Computed values

formula  symmetry  case  theory  remark  RPBE dissociative adsorption energy of H₂ (adjacent fragments) [eV]
Li5NiCu2Sn3  I-4m2  (103) surface  RPBE  on the second side of (103), next to Li and Ni  -0.35